At the r2SCAN with HSE06 band edges level, Al_Ca in orthorhombic CaAl4S7 [Pmn2_1, no. 31] shows a zero-phonon energy for electron capture at a centre of charge +1 of 2.37 eV, an E_rel (e⁻ capture at q = +1) of 1.18 eV, a mean phonon energy ħω for electron capture at q = +1 of 28 meV, a lower bound on the electron–phonon coupling strength (Huang–Rhys S) for electron capture at defect charge +1 of 41.8, a classical barrier height E_b for radiationless electron capture at defect charge +1 of 0.30 eV and a peak photon energy emitted if electron capture by the +1 charge state is radiative of 1.19 eV.
According to r²SCAN, cubic ScMnNi4 [F-43m, no. 216] has a μ_Sc of -0.11 μB, a μ_Mn of 4.04 μB and a μ_Ni of 0.48 μB.
At the r2SCAN with HSE06 band edges level, Li_Sr in monoclinic SrMgB2O5 [P2_1/c, no. 14] (remark: further charges may be stable) shows a zero-phonon energy for electron capture at a centre of charge 0 of 4.68 eV, an E_rel (e⁻ capture at q = 0) of 1.37 eV, a mean phonon energy ħω for electron capture at q = 0 of 86 meV, a classical barrier height E_b for radiationless electron capture at defect charge 0 of 1.99 eV, a peak photon energy emitted if electron capture by the 0 charge state is radiative of 3.30 eV and a free-to-bound emission linewidth at 300 K (electron capture in charge state 0) of 0.84 eV.
At the r2SCAN+U level, monoclinic Co2O(PO4) [C2/c, no. 15] shows a cell volume per atom of 10.8 Å^3/atom.
At the HSE level, orthorhombic PbCu2O3 [Pmmn, no. 59] shows a calculated minimum direct band gap of 3.16 eV, a density ρ of 6.10 g/cm^3 and an E_hull (compound itself excluded from the hull) of 73 meV/atom.
At the HISS level, the (110) surface of NbMo2 [I4/mmm] (11.2 Å film) shows a vacuum work function of 4.53 eV.
According to r²SCAN, neutral Vac_O in tetragonal Lu2Zn4ThO4S5 [I-4m2, no. 119] has a change in total cell magnetization due to one vacancy of 0.00 μB.
At the r²SCAN level, monoclinic Sc6Se2S [P2_1/c, no. 14] shows an elastic shear modulus of 43 GPa and a Young's modulus E of 107 GPa.
At the r2SCAN+rVV10 level, monoclinic Tl3Cu3Ta2S8 [C2, no. 5] shows an average Bader volume per Tl atom of 31.1 Å^3, an average Bader volume per Cu atom of 13.4 Å^3, an average Bader volume per Ta atom of 13.5 Å^3 and an average Bader volume per S atom of 27.6 Å^3.
According to r²SCAN, tetragonal NaPd4Si4 [I422, no. 97] has a formation energy of -0.35 eV per atom.
According to r²SCAN, tetragonal CaGa2Bi [P4/mmm, no. 123] has an elastic shear modulus of 14.6 GPa, a Young's modulus E of 39.3 GPa, a negative ratio of transverse to axial strain of 0.35, a density ρ of 6.67 g/cm^3, a K of 42.4 GPa and an A^U of 1.3.
According to SevenNet-0 (machine-learned potential), tetragonal TmZnSn2 [P4/nmm, no. 129] has a cell volume per atom of 23.2 Å^3/atom.
At the LDA+U level, tetragonal Mg2CdZnTe4 [P-4m2, no. 115] (under biaxial strain of +3% in the (110) plane) (remark: doubtful) shows a mean high-frequency relative permittivity of 7.186 and an isotropically averaged refractive index n(λ → ∞) of 2.681.
At the r2SCAN+rVV10 level, a-Si0.873N0.127:H (37 at.% H, mass density 2.264 g cm⁻³) (remark: a learned potential made the glass) shows a harmonic c_V at 500 K of 1.10 kJ/(kg K) and a harmonic c_V at 600 K of 1.16 kJ/(kg K).
At the AMSET without the carriers' screening of phonons (r2SCAN's bands fitted to HSE06's, with spin-orbit coupling) level, chalcopyrite LiInTe2 [I-42d] shows a hole mobility at 300 K (AMSET) of 33 cm²/(V s), a peak thermoelectric power factor (PF) for holes calculated with AMSET at 300 K of 5.9 μW/(cm K²), a S (AMSET, p = 10¹⁹ cm⁻³, T = 300 K) of 279 μV/K, a peak p-type ZT at 300 K with an assumed lattice thermal conductivity of 0.14, an AMSET-calculated p-type mobility at 300 K along the axis with the second-highest mobility of 30 cm²/(V s) and a hole POP scattering rate at 300 K (undoped crystal) of 79.0 per ps.
At the r2SCAN+U+rVV10 level, trigonal AgV2Br6 [P-31m, no. 162] shows an electric field gradient V_zz at Br of -20.1 ×10²¹ V/m², a Br quadrupolar asymmetry parameter η_Q of 0.26, a magnitude of the Br quadrupole coupling constant of 150 MHz and a highest Br NQR frequency of 76.0 MHz.